r²SCAN gives Rh4Cu15Au in P4/mmm a computed bandgap energy of 0.00 eV.
r2SCAN with HSE06 band edges predicts that Sn on Sr's site in Ruddlesden-Popper Sr2SnO4 in I4/mmm (in the growth that favours it most) (remark: further charges may be stable) has a midgap formation energy of 1.66 eV.
r²SCAN predicts that Hf$_{3}$O$_{10}$Sr$_{4}$ in No. 139 has a G-modulus of 91 GPa and an E-modulus of 228 GPa.
HSE gives GeS$_{2}$ in No. 43 (+0.8% strain applied along the [010] axis) a computed bandgap energy of 3.57 eV. In experiments on unstrained GeS2 (phase not stated), the band gap is 3.4 eV.
r²SCAN predicts that Ba2MgIr4Si4 in Cmcm has an average Bader volume per Ba atom of 24.7 Å³, an average Bader volume per Mg atom of 7.3 Å³, an average Bader volume per Ir atom of 26.6 Å³ and an average Bader volume per Si atom of 13.7 Å³.
r²SCAN gives Ir$_{8}$Sr$_{3}$Y in No. 160 a ratio of the two largest principal plasma energies (smaller/larger) of 1, a flat-surface solar absorptance of 32 %, a visible light transmission (VLT) at 10 nm film thickness of 15 %, a plasmonic quality factor −ε$_{1}$/ε$_{2}$ at 633 nm of 0.44, a R at 633 nm of 71 % and a reflectance contrast between polarisations at 633 nm of 2 points.
r²SCAN gives KO$_{3}$Sb in No. 227 (at 600 kelvin) a lattice component of thermal conductivity (κ$_{l}$) of 2.0 W m⁻¹ K⁻¹, a monoisotopic lattice thermal conductivity of 2.0 W m⁻¹ K⁻¹, a κ$_{L}$ at 100 nm grain size of 1.9 W m⁻¹ K⁻¹, a lattice thermal diffusivity of 0.74 mm²/s, an isochoric heat capacity Cv of 2.67 MJ/(m³ K) and a heat-capacity-weighted anharmonic linewidth-to-frequency ratio in percent of 5.9.
r²SCAN predicts that AlLi$_{4}$O$_{6}$Sb in No. 5 has an elastic modulus c$_{11}$ of 296 GPa, an elastic modulus c$_{12}$ of 74.0 GPa, an elastic modulus c$_{13}$ of 23.9 GPa, an elastic modulus c$_{22}$ of 295 GPa, an elastic modulus c$_{23}$ of 23.2 GPa and an elastic modulus c$_{33}$ of 219 GPa.
r²SCAN gives BFe$_{4}$Sc in No. 191 a site magnetic moment (max.) of 2.77 μB, a magnetization of 1.30 T, an absolute value of the spin polarization at E$_{F}$ of 10 % and an E(lowest non-FM order) − E(FM) of 32 meV per magnetic atom.
r2SCAN+U predicts that Mn$_{4}$O$_{12}$YZn$_{3}$ in No. 204 has an yttrium electric field gradient (V$_{zz}$) of 0.00 ×10²¹ V/m², a zinc electric field gradient (V$_{zz}$) of 16.3 ×10²¹ V/m², an EFG asymmetry parameter η at the Zn site of 0.12, a Zn NQCC (absolute value) of 48.1 MHz, a highest nuclear quadrupole resonance frequency of zinc of 14.4 MHz and a manganese electric field gradient (V$_{zz}$) of -1.02 ×10²¹ V/m².
r²SCAN predicts that IrSn$_{4}$Y$_{2}$ in No. 38 has a CIELAB lightness L* of 77, an a* of 0.00, a b* of 0.00 and a CIE 1976 a,b chroma of 0.00.
HSE predicts that CoCrMg$_{30}$O$_{32}$ in No. 123 has a maximum absolute local magnetic moment on Cr (atomic-sphere integration) of 2.49 μB and a maximum absolute local magnetic moment on Co (atomic-sphere integration) of 1.86 μB.
r2SCAN with spin–orbit coupling predicts that Br$_{3}$ClK$_{2}$Zn in No. 11 has a r2SCAN+SOC band gap of 4.40 eV.
r²SCAN predicts that V3CAs in Cmcm has a crystallographic density D$_{x}$ of 6.65 g/cm^3, an energy above the lowest-energy combination of other phases of 23 meV/atom, a cohesive energy per atom of 5.50 eV/atom and an electronic DOS g(E$_{F}$) of 0.66 per eV per atom.
GGA-PBEsol gives Cu$_{3}$Si in No. 139 a volume per atom of 11.5 Å³ per atom.
r²SCAN predicts that K2Ag3F8 in P4/mmm has an unscreened plasma frequency of 2.53 eV, a r.m.s. Fermi speed of 3.96 ×10⁵ m/s, a product of electrical resistivity ρ and carrier mean free path λ of 32.8 ×10⁻¹⁶ Ω m², a lowest plasma frequency ω$_{p}$ of 1.05 eV, an ω$_{p}$,max of 3.00 eV and a ρλ along the most favorable axis of 24.0 ×10⁻¹⁶ Ω m².
r²SCAN gives CdZn3Se3Te in R3m (remark: without LO-TO splitting) an ω$_{max}$(Γ) of 234 cm⁻¹.
r²SCAN gives FRhS in No. 14 a band gap pressure coefficient of 2.0 meV/GPa, a computed band gap volume deformation potential of -0.24 eV, a computed direct band gap deformation potential ∂E$_{g}$,dir/∂ln V of 0.21 eV and an inverse volume compressibility of 117 GPa.
GGA-PBEsol predicts that a neutral Sn vacancy defect (8-fold site) in AgSn$_{5}$Sr$_{2}$ in No. 107 (32-atom supercell) has a density of states N(E) averaged over approximately E$_{F}$ ± 0.4 eV of 0.446 states/eV per atom.
r2SCAN+rVV10 gives CaF$_{2}$(111)/HfSe$_{2}$(0001) an ideal work of separation of 0.30 J/m², a closest atomic contact across the interface of 3.38 angstrom and an interfacial dipole shift of 0.26 eV.
r2SCAN+rVV10 predicts that ThICl in P21/m has an EFG asymmetry parameter η at the Th site of 0.11 and an EFG asymmetry parameter η at the I site of 0.17.
r²SCAN predicts that AsNiP in No. 14 has an avg. Im ε$_{inter}$ for λ from 800 to 2500 nm of 18.
GGA-PBEsol predicts that substitutional Sn on the Ga site in Ga$_{4}$InRhY in No. 123 (sublattice concentration 1/16) has a density of states N(E) averaged over approximately E$_{F}$ ± 0.4 eV of 0.318 states/eV per atom.
r²SCAN predicts that GaIr$_{2}$Sc$_{6}$ in No. 71 has a formation energy from the elements of -0.71 eV/atom.
LDA predicts that NbWSe4 in Cm has a volume per atom of 20.2 Å³ per atom.
HSE06+D3 predicts that HRhS$_{2}$ in No. 31 (+2% (010) biaxial strain, out-of-plane dimension fixed) has an avg. NN distance r$_{NN}$ of 1.854 angstrom, a d$_{min}$(Rh–first shell) of 2.367 angstrom and a longest center-to-vertex distance in the Rh coordination polyhedron of 2.415 angstrom.
r²SCAN predicts that Al$_{2}$Ge$_{4}$La$_{3}$ in No. 12 has an unscreened plasma frequency of 3.05 eV, a r.m.s. Fermi speed of 4.30 ×10⁵ m/s, a product of electrical resistivity ρ and carrier mean free path λ of 24.3 ×10⁻¹⁶ Ω m², a lowest plasma frequency ω$_{p}$ of 2.64 eV, an ω$_{p}$,max of 3.28 eV and a ρλ along the most favorable axis of 21.9 ×10⁻¹⁶ Ω m².
r2SCAN+U gives Ca$_{3}$O$_{12}$Ti$_{5}$ in No. 15 a net magnetic moment μ of 0.00 μB per atom.
r²SCAN predicts that Ru$_{5}$Y$_{6}$Zn in No. 71 has a reflectance at a wavelength of 450 nm of 39 %, a reflectance at a wavelength of 550 nm of 47 %, a reflectance at a wavelength of 633 nm of 55 % and a reflectance at a wavelength of 650 nm of 57 %.
PBEsol, with the gap widened to HSE06's predicts that MoS$_{2}$Se$_{2}$W in No. 187 (carriers: holes) has a high-frequency dielectric constant with the band gap corrected to the HSE06 value of 12.2 and a static dielectric constant with the band gap corrected to the HSE06 value of 12.4.
r²SCAN predicts that Hf$_{4}$PS$_{5}$ in No. 12 has an elastic modulus c$_{44}$ of 63.9 GPa, an elastic modulus c$_{55}$ of 35.4 GPa, an elastic modulus c$_{66}$ of 50.7 GPa, an elastic modulus c$_{15}$ of 6.4 GPa, an elastic modulus c$_{25}$ of -13.6 GPa and an elastic modulus c$_{35}$ of -13.9 GPa.
r²SCAN predicts that MnReV$_{2}$ in No. 225 has a crystallographic density D$_{x}$ of 10.56 g/cm^3, an energy above the lowest-energy combination of other phases of 21 meV/atom, a cohesive energy per atom of 5.34 eV/atom and an electronic DOS g(E$_{F}$) of 0.53 per eV per atom.